[HSE06+SOC] tetragonal cesium lead bromide, CB electrons: thermopower S with 1e+18 carriers/cm³ at 600 K = -387 μV/K, thermopower S with 1e+19 carriers/cm³ at 600 K = -201 μV/K, thermopower S with 1e+20 carriers/cm³ at 600 K = -74 μV/K
[SG4] K2NiF4-type dicalcium silicate(100), 7.1 Å thick film: valence band maximum below the vacuum level = 3.95 eV
[r2SCAN meta-GGA] CaCu6O8 (Fm-3m): Cu NQCC (absolute value) = 9.35 MHz, max. NQR freq. (Cu) = 4.98 MHz, EFG Vzz (O) = -15.0 ×10²¹ V/m², EFG asymmetry (O) = 0.17, O NQCC (absolute value) = 9.28 MHz, max. NQR freq. (O) = 2.77 MHz
[r2SCAN meta-GGA] BaCuO2 (barium cuprate) (No. 63), at T = 600 K: frequency ω at which the normalized cumulative κL of 100 nm grains reaches 50% = 68 cm-1, frequency ω at which the normalized cumulative κL of 100 nm grains reaches 90% = 250 cm-1
[r²SCAN+rVV10] Ca6RuSb2 (No. 189): unscreened plasma frequency = 1.02 eV, root mean square (RMS) electron velocity on the Fermi surface = 1.90 ×10⁵ m/s, ρ·λ = 113 ×10⁻¹⁶ Ω m², smallest principal plasma frequency = 0.67 eV, max. plasma freq. = 1.49 eV, ρλ along the most favorable axis = 61.0 ×10⁻¹⁶ Ω m²
[r²SCAN+rVV10] Rb3TaTe2S2 (Fmm2): mean Bader charge on rubidium atoms = 0.81 e, mean Bader charge on tantalum atoms = 1.82 e, mean Bader charge on tellurium atoms = -1.04 e, mean Bader charge on sulfur atoms = -1.07 e
[r2SCAN meta-GGA] MgCu15Zn4 (No. 123): absorptive part of the interband relative permittivity at 3 eV = 8.2, absorptive part of the interband relative permittivity at 5 eV = 6.0
[PBEsol+DMFT] Ta4VC2N3 (P3m1): largest lasting magnetic moment of any d shell in the paramagnetic regime = 0.226 μ_B, highest instantaneous on-site magnetic moment of the d electrons = 1.730 μ_B, m*/m_band = 1.100
[r2SCAN meta-GGA] La3V4O12 (No. 131): formation enthalpy = -3.17 eV atom⁻¹
[r²SCAN+rVV10] Pm-3m KMgF3(100) on Fm-3m BaTe(100): work of interfacial separation = 0.407 J/m^2, smallest cross-interface atomic separation = 2.85 angstrom, interface dipole (ID) = -0.530 eV
[r²SCAN+U shifted to the HSE06 gap] ZnNiScO4 (No. 15): real part of the refractive index for E ∥ c at 589 nm = 2.61, b-axis refractive index at 589 nm = 2.65, refractive index at 589 nm normal to the bc plane = 2.82
[r2SCAN meta-GGA] scheelite-type europium(II) tungstate: total magnetic moment per atom = 1.17 μB per atom
[r2SCAN meta-GGA] Ba2TiRuO6 (Fm-3m): μ0M = 0.18 T, spin polarization at the Fermi level = -100 %
[DFT (PBEsol)] Ti10Ga3As3 (No. 189), point defect Hf_Ti (next to 2 As, 3 Ga and 10 Ti), 1 out of 20: D(E) averaged from about 0.4 eV below to about 0.4 eV above EF = 0.750 states/eV per atom
[r2SCAN meta-GGA] Ti4O3N2 (No. 71): atomic volume = 10.5 Å³ per atom
[r2SCAN meta-GGA] NiRuS4 (No. 14): ratio of bulk to shear moduli (K/G) = 1.35, longitudinal wave velocity = 7.00 km/s, speed of sound (transverse waves) = 4.27 km/s, Debye velocity = 4.71 km/s, θ_Debye = 568 K, κph,min = 1.4 W/m-K
[r²SCAN+U] MgFeRhO4 (No. 91): vibrational contribution to the free energy at 50 K = 73 meV per atom, vibrational contribution to the free energy at 100 K = 72 meV per atom, vibrational contribution to the free energy at 200 K = 66 meV per atom, vibrational contribution to the free energy at 298 K = 53 meV per atom, vibrational contribution to the free energy at 600 K = -20 meV per atom, vibrational contribution to the free energy at 1000 K = -173 meV per atom
[HSE06 hybrid DFT] Cu2O (copper(I) oxide) (No. 224), Mg_Cu–Vac_O center: total magnetic moment in charge state -1 = 0 μ_B
[r2SCAN meta-GGA] PaGeS4 (No. 141): N(EF) with SOC = 0.21 per eV per atom
[r2SCAN meta-GGA] CsRb3Zn2F9 (No. 164): formation enthalpy = -2.65 eV atom⁻¹
[r2SCAN meta-GGA] LaGa3(BO3)4 (No. 155): ratio of bulk to shear moduli (K/G) = 2.97, longitudinal wave velocity = 7.46 km/s, speed of sound (transverse waves) = 3.59 km/s, Debye velocity = 4.04 km/s, θ_Debye = 560 K, κph,min = 1.8 W/m-K
[r²SCAN shifted to the HSE06 gap] Li2Ba2UN4 (No. 12): index of refraction at 589 nm for light polarized 16° from the c-axis = 2.88, b-axis refractive index at 589 nm = 3.23, n(589 nm) at 37° from the a axis = 3.33
[r²SCAN+rVV10] melt-quenched amorphous Al2O3–SiO2–BaO (40.8 mol% Al2O3, 49.3 mol% SiO2, 9.9 mol% BaO) (remark: a learned potential made the glass; this method failed its lab check; its conductivities tend to be low): κAF at room temperature = 0.963 W/m-K, coefficient of thermal diffusivity at room temperature = 0.474 mm²/s
[HSE06+SOC] Li2CrO4 (lithium chromate) (No. 148), hole carriers (remark: The holes are so heavy that they may hop rather than move in bands, which the calculation assumes): thermopower S with 1e+18 carriers/cm³ at 600 K = 820 μV/K, thermopower S with 1e+19 carriers/cm³ at 600 K = 621 μV/K, thermopower S with 1e+20 carriers/cm³ at 600 K = 423 μV/K, thermopower S with 1e+21 carriers/cm³ at 600 K = 225 μV/K
[r²SCAN+DMFT at 600 K with a fixed double counting] Hf2Co3Ni4 (C2/m), double counting: fixed, kelvin: 600: share of the density of states projected onto magnetic ions at the poorer gap edge in dynamical mean-field theory (0 if there is no gap or a wide band sets it) = 0.00 %
[MACE-MPA-0 (machine-learned potential)] A15 iron: lowest optical phonon frequency at Γ (imaginary shown as negative) = 127.4 cm-1
[r2SCAN meta-GGA] MnGa2SbO8 (No. 65), at 15 gigapascals: atomic volume = 9.6 Å³ per atom
[PBEsol+DMFT] MnFe (No. 65), (010)-plane biaxial strain: -2.4%: largest lasting magnetic moment of any d shell in the paramagnetic regime = 0.693 μ_B, highest instantaneous on-site magnetic moment of the d electrons = 2.148 μ_B, m*/m_band = 1.840
[r²SCAN shifted to the HSE06 gap] LiAgS4O14 (No. 2): index of refraction at 49° to the b-axis for a wavelength of 589 nm = 1.63, index of refraction at 48° to the b-axis for a wavelength of 589 nm = 2.31, index of refraction at 589 nm for light polarized 31° from the c-axis = 2.91
[r2SCAN meta-GGA] h-boron nitride (No. 194), Vac_N–H_i center: metastable ε(2+/1+) − Ev = 0.92 eV, metastable ε(1+/0) − Ev = 0.74 eV
[r2SCAN meta-GGA] Ca2YCu2Al7 (No. 166) (remark: metallic, and in good metals electrons carry most of the heat): ratio of bulk to shear moduli (K/G) = 1.38, longitudinal wave velocity = 6.56 km/s, speed of sound (transverse waves) = 3.98 km/s, Debye velocity = 4.40 km/s, θ_Debye = 493 K, κph,min = 1.1 W/m-K
[r²SCAN+SOC] LaBiO2Te (No. 107), CB electrons (remark: The undoped crystal's own electrons and holes change the coefficient by 10 μV/K or more up to 10¹⁹ per cm³ at 900 K, and the second set's often at heavier doping and lower temperature too. Those values hang on the gap, and on giving electrons and holes the same relaxation time. r2SCAN usually makes a gap too narrow. HSE06 gives these bands a gap of 1.01 eV): thermopower S with 1e+18 carriers/cm³ at room temperature = -338 μV/K, thermopower S with 1e+19 carriers/cm³ at room temperature = -159 μV/K, thermopower S with 1e+20 carriers/cm³ at room temperature = -95 μV/K, thermopower S with 1e+21 carriers/cm³ at room temperature = -36 μV/K